Hf3Ge2 (No. 127)
functional: r2SCAN meta-GGA
CIE L*: 74
CIELAB red-green coordinate a*: -1
CIE b*: 1
CIELAB chroma C*: 2

MgGa (No. 63)
functional: r2SCAN meta-GGA
CIE L*: 82
CIELAB red-green coordinate a*: -3
CIE b*: -6
CIELAB chroma C*: 7

Pr3Pt4 (No. 148)
functional: r2SCAN meta-GGA
CIE L*: 77
CIELAB red-green coordinate a*: 2
CIE b*: 2
CIELAB chroma C*: 3

Nb4C2AsP (No. 187)
functional: r2SCAN meta-GGA
CIE L*: 77
CIELAB red-green coordinate a*: 1
CIE b*: 5
CIELAB chroma C*: 5

Ti4CN (No. 10)
functional: r2SCAN meta-GGA
CIE L*: 73
CIELAB red-green coordinate a*: 1
CIE b*: 5
CIELAB chroma C*: 5

Zr2FeGe2 (No. 127)
functional: r2SCAN meta-GGA
CIE L*: 73
CIELAB red-green coordinate a*: 1
CIE b*: 4
CIELAB chroma C*: 4

CaNb2Ru3 (No. 123)
functional: r2SCAN meta-GGA
CIE L*: 79
CIELAB red-green coordinate a*: 1
CIE b*: -1
CIELAB chroma C*: 1

MgRhCu2 (No. 123)
functional: r2SCAN meta-GGA
CIE L*: 81
CIELAB red-green coordinate a*: -2
CIE b*: 4
CIELAB chroma C*: 4